{"formula": "Hg4SSe2Te", "sg": "#10", "xc": "PBEsol", "cell volume V [Å³]": 187.3, "number of formula units Z": 1}
{"formula": "Rh2Pt4In7Sn", "sg": "#6", "xc": "PET-OMat-S (machine-learned potential)", "volume of the unit cell (14 atoms) [Å³]": 301.6}
{"formula": "Ge2SiN4", "sg": "#160", "xc": "rVV10", "volume of the conventional unit cell (hexagonal axes, Z = 6) [Å³]": 418.5, "volume per atom [Å³]": 9.965}
{"formula": "CaMgMnN2", "sg": "#164", "xc": "HSE06", "cell volume V [Å³]": 130.3, "number of formula units Z": 2}
{"formula": "TiV4WAg2", "sg": "#129", "xc": "r2SCAN", "cell volume V (16 atoms) [Å³]": 241.8, "volume per atom [Å³]": 15.11}
{"formula": "LaFeGe3", "sg": "#107", "xc": "PET-OMAD-S (machine-learned potential)", "volume of the conventional unit cell (10 atoms) [Å³]": 182.3}
{"formula": "Ga3AlSbP2N", "sg": "#25", "xc": "WC", "volume of the unit cell (Z = 1) [Å³]": 153.6, "volume per atom [Å³]": 19.20}
{"formula": "La2YSn", "sg": "#123", "xc": "HSE12+SOC", "unit cell volume [Å³]": 124.0, "number of atoms in the cell": 4}
{"formula": "Mg3Sc2Al8Te8S10", "sg": "#166", "xc": "r2SCAN", "unit-cell volume (hexagonal axes, Z = 3) [Å³]": 2484}
{"formula": "AgPdNbO4", "sg": "#139", "xc": "r2SCAN", "conventional cell volume [Å³]": 395.4, "number of formula units Z": 4}
{"formula": "PbI4", "sg": "I-42m", "xc": "PET-OMat-S+D3(BJ) (machine-learned potential)", "conventional cell volume (Z = 2) [Å³]": 434.7, "volume per atom [Å³]": 43.47}
{"formula": "Zr2TiSe3H3I3", "sg": "#8", "xc": "r²SCAN+D3(BJ)", "conventional cell volume [Å³]": 480.6, "number of atoms in the cell": 24}
{"formula": "Cu17Sn16", "sg": "#187", "xc": "r2SCAN", "cell volume [Å³]": 604.9, "number of atoms in the cell": 33}
{"formula": "IrCuAl3", "sg": "#107", "xc": "HSE06", "unit cell volume (10 atoms) [Å³]": 139.6}
{"formula": "LaIrPt", "sg": "#187", "xc": "BLYP", "cell volume (3 atoms) [Å³]": 72.46}
{"formula": "SrSnP", "sg": "#129", "xc": "RPBE+D3", "volume of the conventional unit cell [Å³]": 176.2, "number of formula units Z": 2, "volume per atom [Å³]": 29.37}